Ba$_2$SbNbTe$_6$ [P-3m1]
functional: PET-MAD-S 1.6 (machine-learned potential)
cell volume (Z = 1): 362.9 Å³